compound	system	theory	remark	binding energy (positive if they attract) (Hf_La(-1) + H_i(-1) → Hf_La–H_i(-2)) [eV]
hexagonal La2O3	Hf_La-H_i pair	HSE06	a level of Hf_La–H_i(-2) may be missing	-0.04